We ran DFT-HSE06 on CuMnSe2 (No. 111) and found that its calculated bandgap energy is 0.00 eV. When Tl2UCl6 (No. 14) is calculated with r2SCAN+U, the V_zz(Tl) is -2.08 ×10²¹ V/m² and the asymmetry parameter of the electric field gradient at Tl is 0.65. When LiHgPu2O8 (No. 65) is calculated with DFT-r2SCAN, the E_hull is 64 meV per atom, the cohesive energy of the solid is 4.70 eV/atom, the mass density is 8.24 g/cm^3 and the formation enthalpy with spin-orbit coupling is -2.168 eV/atom. We ran r2SCAN+rVV10 on AgRh2Te4 (No. 227) and found that its average volume per atom is 25.2 Å^3/atom. When Ba3Al2Sn2 (No. 71) is calculated with DFT-r2SCAN, the electron-phonon coupling parameter λ_ep is 0.30, the share of the total EPC constant due to the three lowest-frequency phonon branches is 11 %, the critical temperature for superconductivity is 0.00 K, the anisotropic superconducting transition temperature is 0.00 K, the Sommerfeld constant γ including the electron-phonon factor (1 + λ) is 7.5 mJ/(K² mol of formula units) and the sum of the spin-up and spin-down DOS at the Fermi energy is 0.35 per eV per atom. When SrPd4In2Ga (No. 166) is calculated with DFT-r2SCAN, the density of electronic states at ε_F is 0.43 per eV per atom. We ran DFT-r2SCAN on Y2CoNiGa4 (No. 38) and found that its formation energy from the elements is -0.60 eV/atom. We ran DFT-r2SCAN on rhombohedral BTO (-1.6% [1-100] uniaxial strain) and found that its total energy per atom referenced to zero strain is 2.238 meV per atom and its axial stress under uniaxial loading (tensile positive) is -3.644 GPa. When CoTa2O6 (P42/mnm) is calculated with r2SCAN+U shifted to the HSE06 gap, the n_o(589 nm) is 2.26 and the refractive index for 589 nm light polarised parallel to the c-axis is 2.33. We ran r2SCAN+U+rVV10 on Rb4NaCr3Br12 (No. 229) and found that its ⟨q_Bader⟩(Rb) is 0.87 e, its ⟨q_Bader⟩(Na) is 0.87 e, its ⟨q_Bader⟩(Cr) is 1.37 e and its ⟨q_Bader⟩(Br) is -0.70 e. When SrMg8Hg3Se12 (No. 1) is calculated with HSEsol, the average volume per atom is 27.4 Å^3/atom. We ran DFT-HSE06 on Rb2WI2Br4 (No. 139) and found that its calculated direct gap E_g^dir is 1.18 eV. When SrCa2Zn2 (Cmmm) is calculated with DFT-r2SCAN, the minimum Zn–Zn interatomic distance is 2.60 Å, the closest Ca–Zn contact distance is 3.14 Å and the closest Sr–Zn contact distance is 3.44 Å. When Zr4MoCu3 (P4/mmm) is calculated with DFT-r2SCAN, the Zr 4d contribution to N(E_F) in states per eV per Zr atom is 0.77, the Mo 4d contribution to N(E_F) in states per eV per Mo atom is 0.98 and the Cu 3d contribution to N(E_F) in states per eV per Cu atom is 0.12. We ran DFT-r2SCAN on Y2Ir4ZnGe3 (P-4m2) and found that its bulk modulus B is 171 GPa. When Ge2V2O7 (C2/c) is calculated with r2SCAN+U (remark: without LO-TO splitting), the highest Γ-point phonon frequency is 919 1/cm.